| Compound | Space group | Case | experimental value | Theory | Remark | Result |
|---|---|---|---|---|---|---|
| Mg2CdTe3 | Cc | - | - | r²SCAN and r²SCAN+rVV10 | signs depend on the cell's orientation | r33 Pockels coefficient 3.65 pm/V; r21 Pockels coefficient 2.46 pm/V; r62 Pockels coefficient 2.40 pm/V; r11 Pockels coefficient -2.32 pm/V; r23 Pockels coefficient -1.72 pm/V; r42 Pockels coefficient -1.69 pm/V |
| In2GaAlP4 | R3m | - | - | r2SCAN | - | mass density 4.062 g/cm3; mean nearest-neighbor separation 2.411 angstrom; lattice constant a 4.017 angstrom; c lattice constant 39.50 angstrom; mean bond length between the P site and its 4 nearest neighbours 2.465 angstrom |
| 6H-BaCrO3 | P63/mmc | - | - | r²SCAN+U | - | stiffness coefficient c11 266 GPa; stiffness coefficient c12 96.8 GPa; stiffness coefficient c13 77.3 GPa; stiffness coefficient c33 310 GPa; stiffness coefficient c44 62.3 GPa |
| LiSn | Cmcm | - | LiSn (ζ): formation enthalpy = -70.2 kJ/mol | rev-vdW-DF2 | - | ΔHf -0.31 eV per atom |
| Rb3NaHg2H8 | P-3m1 | - | - | r2SCAN | - | rubidium 4p occupation number per atom 6.0; centroid of the occupied Rb 4p PDOS (E_VBM = 0) -10.16 eV; mercury 5d occupation number per atom 9.9; centroid of the occupied Hg 5d PDOS (E_VBM = 0) -5.73 eV; hydrogen 1s occupation number per atom 1.5; centroid of the occupied H 1s PDOS (E_VBM = 0) -1.69 eV |
| LaY5In6 | Immm | - | - | r2SCAN | - | modulus of rigidity 21.6 GPa; elastic modulus (E) 57.7 GPa; Poisson's ratio ν 0.34; mass density 6.47 g/cm3; K 59.2 GPa; universal elastic anisotropy (AU) 7.0 |
| Hf2RuRh | Fm-3m | - | - | HSE06 | - | electronic DOS in a window of about ±0.4 eV centered on the Fermi energy 0.611 states/eV per atom |
| NaZn4As3 | R-3m | valence-band holes | - | HSE06+SOC | - | maximum S²σ/τ at room temperature for abs(S) ≥ 100 μV/K 3.2 ×10¹⁰ W/(m K² s); maximum S²σ/τ at 600 K for abs(S) ≥ 100 μV/K 13 ×10¹⁰ W/(m K² s); maximum S²σ/τ at 900 K for abs(S) ≥ 100 μV/K 25 ×10¹⁰ W/(m K² s) |
| Cs2Te | I-42d | (001) surface | - | r²SCAN+rVV10 | - | surface energy σ 0.21 J/m² |
| WPtRu | P4/nmm | - | - | PBEsol | without LO-TO splitting | ω_max(Γ) 284 1/cm |
| KCuPuTe3 | Cmcm | - | - | r²SCAN+rVV10 | - | E_above_hull 7 meV/atom; atomisation energy per atom 3.70 eV per atom; mass density 6.43 g/cm3; energy of formation including the spin-orbit interaction -0.996 eV per atom |
| Zr3N2 | Immm | - | - | r2SCAN | - | real part of the dielectric constant at a wavelength of 633 nm -1.3; ε″(633 nm) 25 |
| TiW7 | Im-3m | - | - | r2SCAN | - | V/N 15.8 Å^3/atom |
| Ti2Ir2SiGe | P-6m2 | - | - | r2SCAN | - | electronic DOS in a window of about ±0.4 eV centered on the Fermi energy 0.635 states/eV per atom |
| Rb4ZrS4 | P42/nmc | - | - | r²SCAN+rVV10 | - | ⟨V_Bader⟩(Rb) 30.3 Å³; ⟨V_Bader⟩(Zr) 14.5 Å³; ⟨V_Bader⟩(S) 42.2 Å³ |
| Au2Ag2SnSb | I4mm | - | - | PBEsol | - | V/N 19.9 Å^3/atom |